Simulation summary

r2SCAN meta-GGA predicts that Ca4 N2 S1 [Cmcm, #63] has a mean on site force constant (Ca) of 115 N/m, a mean on site force constant (N) of 107 N/m and a mean on site force constant (S) of 92 N/m. r2SCAN meta-GGA gives a neutral Zn vacancy in Zn3BeS4 [R3m] a change of the net moment by a vacancy of 0.00 μB. r2SCAN with HSE06 band edges gives a hydrogen interstitial in silver metasilicate [P212121, #19] (host decomposition products as atomic reservoirs) a formation energy with Fermi level in mid gap of 0.99 eV. HSE06 hybrid DFT gives geikielite (magnesium titanate) [R-3, #148] (uniaxially strained by -4.5% along [0001]) a mean transverse strain of 0.855 %. r2SCAN+U+rVV10 gives F7 Fe1 Ge1 [P21/m, #11] a largest atomic moment of 4.08 μB, a magnetisation of 0.00 T and a lead of parallel spins over the best other order of -44 meV per magnetic atom. r2SCAN meta-GGA predicts that Ge1 Ir3 La4 [Pmm2, #25] (under 3 GPa) has a lattice constant a of 4.149 Å, a lattice constant b of 4.315 Å, a lattice constant c of 10.71 Å, a density of 10.44 g/cm³, a mean distance to the nearest neighbour of 2.823 Å and a shortest distance from Ge to its first shell of neighbours of 2.589 Å. r2SCAN meta-GGA predicts that LuIrSi3 [I4mm] has a lowest optical phonon at the zone centre (negative if imaginary) of 81.84 cm⁻¹. mTASK predicts that Hg2STe [R3m] has a calculated band gap of 0.00 eV. r2SCAN+rVV10 predicts that Bi1 Na1 Rb1 Tl1 [R3m, #160] has a mean Bader basin volume (Rb) of 32.0 Å³, a mean Bader basin volume (Na) of 11.3 Å³, a mean Bader basin volume (Tl) of 47.1 Å³ and a mean Bader basin volume (Bi) of 60.6 Å³. r2SCAN meta-GGA gives tin monoxide [P212121, #19] a largest shear thickness coupling k2 of 5.0 %, a largest clamped film e31f of 0.40 C/m² and a largest harvesting figure of 1.3 GPa. r2SCAN+rVV10 gives amorphous B42Al39Ba19 oxide (remark: a learned potential made the glass) a density of 3.201 g/cm³, a Young's modulus of 52.433 GPa, a mean coordination of the cations of 4.409, a mean bond length of 2.011 Å and a formation energy of -2.979 eV/atom. r2SCAN meta-GGA predicts that O3 Rb2 Zn2 [C2/m, #12] has a mean Bader basin volume (Rb) of 23.4 Å³, a mean Bader basin volume (Zn) of 11.0 Å³ and a mean Bader basin volume (O) of 15.3 Å³.